{"formula": "Mo4 Nb1 Ta1 W2", "sg": "No. 166", "xc": "DFT (PBEsol)", "cell volume (hexagonal axes, 24 atoms) [Å³]": 381.3}
{"formula": "Hf1 Sn4 V4 Zr3", "sg": "No. 38", "xc": "DFT (PBEsol)", "cell volume [Å³]": 455.2, "number of atoms in the cell": 24}
{"formula": "Cd5SeTe4", "sg": "R3m", "xc": "Stillinger-Weber (force field)", "cell volume (hexagonal axes, 30 atoms) [Å³]": 980.1}
{"formula": "CuNbO3(CO2)", "sg": "P4mm", "xc": "r2SCAN+rVV10", "cell volume [Å³]": 113.7, "number of atoms in the cell": 8}